First-principles data

At the a learned potential, quasi-harmonic to first order, at constant pressure, on a structure that the potential relaxed and DFT didn't level, cubic Y3MgRh4 (space group Im-3m) shows a heat capacity at constant pressure at 300 K by a learned potential of 192.8 J/(mol K). According to a learned potential, quasi-harmonic to first order, at constant pressure, on a structure that the potential relaxed and DFT didn't, orthorhombic LiCrF4 (space group Cmmm) has a heat capacity at constant pressure at 300 K by a learned potential of 122.4 J/(mol K). According to a learned potential, quasi-harmonic to first order, at constant pressure, on a structure that the potential relaxed and DFT didn't, Ti3Nb2BP3 (space group P63/mcm) has a heat capacity at constant pressure at 300 K by a learned potential of 194.4 J/(mol K). According to a learned potential, quasi-harmonic to first order, at constant pressure, on a structure that the potential relaxed and DFT didn't, cubic MgPd6CuB (space group F-43m) has a heat capacity at constant pressure at 300 K by a learned potential of 207.9 J/(mol K). At the PET-OMAD, quasi-harmonic to first order, at constant pressure (on a structure that the potential relaxed and DFT didn't) level, W2ReSi2 (space group P4/mbm) shows a heat capacity at constant pressure at 300 K by a learned potential of 110.0 J/(mol K). According to a learned potential, quasi-harmonic to first order, at constant pressure, on a structure that the potential relaxed and DFT didn't, hexagonal YSn (space group P63/mmc) has a heat capacity at constant pressure at 300 K by a learned potential of 49.0 J/(mol K). According to a learned potential, quasi-harmonic to first order, at constant pressure, on a structure that the potential relaxed and DFT didn't, monoclinic Li2CoCrO4 (space group P2/m) has a heat capacity at constant pressure at 300 K by a learned potential of 145.6 J/(mol K). According to a learned potential, quasi-harmonic to first order, at constant pressure, on a structure that the potential relaxed and DFT didn't, LiNi2MnO4 (space group Cmmm) has a heat capacity at constant pressure at 300 K by a learned potential of 160.0 J/(mol K). At the a learned potential, quasi-harmonic to first order, at constant pressure, on a structure that the potential relaxed and DFT didn't level, cubic Ca4Rh7P6 (space group Im-3m) shows a heat capacity at constant pressure at 300 K by a learned potential of 389 J/(mol K). According to PET-OMAD, quasi-harmonic to first order, at constant pressure (on a structure that the potential relaxed and DFT didn't), SrPdAg (space group Imm2) has a heat capacity at constant pressure at 300 K by a learned potential of 75.9 J/(mol K). According to a learned potential, quasi-harmonic to first order, at constant pressure, on a structure that the potential relaxed and DFT didn't, Ir5Zn2SiB2 (space group P4/mbm) has a heat capacity at constant pressure at 300 K by a learned potential of 221 J/(mol K). According to PET-OMat, quasi-harmonic to first order, at constant pressure (on a structure that the potential relaxed and DFT didn't), cubic ThC (space group Fm-3m) has a heat capacity at constant pressure at 300 K by a learned potential of 46.2 J/(mol K). As measured, ThC (Fm-3m) has a heat capacity of 44 J/(mol K) (rock-salt, 298 K). According to a learned potential, quasi-harmonic to first order, at constant pressure, on a structure that the potential relaxed and DFT didn't, tetragonal BeFe2(TeO3)4 (space group I-42d) has a heat capacity at constant pressure at 300 K by a learned potential of 355 J/(mol K). At the a learned potential, quasi-harmonic to first order, at constant pressure, on a structure that the potential relaxed and DFT didn't level, La3NbSb5 (space group P63/mcm) shows a heat capacity at constant pressure at 300 K by a learned potential of 225.0 J/(mol K). According to PET-OMAD, quasi-harmonic to first order, at constant pressure, on a structure that the potential relaxed and DFT didn't, tetragonal HfCu2Si2 (space group I4/mmm) has a heat capacity at constant pressure at 300 K by a learned potential of 115.0 J/(mol K). At the a learned potential, quasi-harmonic to first order, at constant pressure, on a structure that the potential relaxed and DFT didn't level, cubic CsKMg2F6 (space group Fm-3m) shows a heat capacity at constant pressure at 300 K by a learned potential of 225 J/(mol K). According to a learned potential, quasi-harmonic to first order, at constant pressure, on a structure that the potential relaxed and DFT didn't, orthorhombic ErCdGa3 (space group Imma) has a heat capacity at constant pressure at 300 K by a learned potential of 125.0 J/(mol K). At the a learned potential, quasi-harmonic to first order, at constant pressure, on a structure that the potential relaxed and DFT didn't level, orthorhombic Cr8Al3B6 (space group Cmmm) shows a heat capacity at constant pressure at 300 K by a learned potential of 314 J/(mol K). According to a learned potential, quasi-harmonic to first order, at constant pressure, on a structure that the potential relaxed and DFT didn't, trigonal MoAl11 (space group P-31m) has a heat capacity at constant pressure at 300 K by a learned potential of 280 J/(mol K). According to a learned potential, quasi-harmonic to first order, at constant pressure, on a structure that the potential relaxed and DFT didn't, cubic CdSe (space group F-43m) has a heat capacity at constant pressure at 300 K by a learned potential of 48.0 J/(mol K). As measured, CdSe (wurtzite, P63mc) has a heat capacity of 48.8 J/(mol K) (298 K). According to PET-OMAD, quasi-harmonic to first order, at constant pressure (on a structure that the potential relaxed and DFT didn't), rhombohedral Pd3Tl2Se2 (space group R-3m) has a heat capacity at constant pressure at 300 K by a learned potential of 177.1 J/(mol K). At the a learned potential, quasi-harmonic to first order, at constant pressure, on a structure that the potential relaxed and DFT didn't level, monoclinic Tl2HgI4 (space group P21) shows a heat capacity at constant pressure at 300 K by a learned potential of 181.3 J/(mol K). According to a learned potential, quasi-harmonic to first order, at constant pressure, on a structure that the potential relaxed and DFT didn't, rhombohedral Cu3Ge4As7 (space group R3) has a heat capacity at constant pressure at 300 K by a learned potential of 329 J/(mol K). At the a learned potential, quasi-harmonic to first order, at constant pressure, on a structure that the potential relaxed and DFT didn't level, orthorhombic Cr2O5 (space group Pmmn) shows a heat capacity at constant pressure at 300 K by a learned potential of 123.2 J/(mol K).